Calculated properties

At the r2SCAN and r2SCAN+rVV10 level, tetragonal thallium monoselenide shows a static dielectric constant ε_0 of 34. According to rev-vdW-DF2, a free-standing 2D crystal of ZrSnTe4 (Cmc2_1, no. 36) (layer count 2) has an energy of cleavage of 0.4 J/m^2. At the r2SCAN+SOC level, SrLaTa2O3N3 (P1) shows a spin splitting ΔE_VB of 7 meV, a magnitude of the conduction-band spin splitting of 18 meV and a spin-splitting coefficient α for conduction electrons of 0.23 eV Å. At the HSE06 level, Ba2PdTeO6 (C2/m, no. 12) shows a calculated band-gap energy of 2.4 eV. At the r2SCAN level, Ba2CdGe2O7 (P-421m) shows an energy above the ground-state hull of 0.0 meV/atom, an E_coh per atom of 5.04 eV per atom and a density ρ of 5.15 g cm⁻³. At the rev-vdW-DF2 level, HfTiSnS6 (R-3, no. 148) (R-3 ordered phase, 0% dissimilar pairs) shows a total-energy difference E − E(ordered R3) of 4.496 meV/atom. At the r2SCAN+rVV10 with HSE06 band edges level, an aluminum atom occupying a tin lattice site in Cd2Sn2SbP3 (C2, no. 5) (growth conditions giving the lowest defect formation energy) shows a defect formation energy ΔH_D,q (q = 0, E_F = E_V) of 0.97 eV and a defect formation energy ΔH_D,q (q = -1, E_F = E_V) of 1.00 eV. According to r2SCAN+rVV10, SrCuBr3 (Pna2_1, no. 33) has an energy above the ground-state hull of 39 meV/atom, an E_coh per atom of 3.66 eV per atom and a density ρ of 4.71 g cm⁻³. At the r2SCAN+rVV10 shifted to the HSE06 gap level, C17H18N4S (P-1, no. 2) shows an E_onset (direct absorption, α = 1/μm) of 3.27 eV, a calculated blueshift of the absorption onset from the bandgap of 0.05 eV, an E_onset (direct absorption, α = 10/μm) of 3.34 eV, a coefficient of direct absorption for 589 nm light of 0.00 per μm and a maximum theoretical PV efficiency for a 0.5-micrometer-thick absorber (direct absorption only) of 2.4 %. At the r2SCAN+rVV10 with HSE06 band edges level, a Te(10-10) [P3_121]/ZnGeAs2(100) [I-42d] heterostructure shows a valence band offset (Te relative to ZnGeAs2) of -0.07 eV and a conduction band offset (Te relative to ZnGeAs2) of -0.68 eV. According to r2SCAN, Sr2Ni4Ga3 (Cmce) has an ε_2 at 0.5 eV excluding the intraband (Drude) term of 86, an ε_2 at 0.75 eV excluding the intraband (Drude) term of 56, an ε_2 at 1 eV excluding the intraband (Drude) term of 34, an ε_2 at 1.25 eV excluding the intraband (Drude) term of 26, an ε_2 at 1.5 eV excluding the intraband (Drude) term of 23 and an ε_2 at 2 eV excluding the intraband (Drude) term of 16. According to r2SCAN, Ca3Zn (Pnma, no. 62) has an average net Bader charge per Ca atom of 1.07 e and an average net Bader charge per Zn atom of -3.22 e. According to r2SCAN, TiCoP (Pnma, no. 62) has a bulk modulus K of 226 GPa. According to HSE06, Hf3SiO8 (P-43m, no. 215) has a calculated smallest direct band-gap energy E_g,dir of 6.10 eV. According to HSE06, the (10-14) surface of SrGa2Sb2O7 (R32, no. 155) (O-terminated, with Ga, O and SbO beneath, from the bulk band edges) has a surface IP of 6.6 eV. At the r2SCAN+rVV10 level, Rb2ScGaI6 (R-3, no. 148) shows an energy above the ground-state hull of 57 meV/atom, an E_coh per atom of 3.07 eV per atom, a density ρ of 4.22 g cm⁻³ and a spin-orbit-corrected formation energy per atom of -1.292 eV per atom.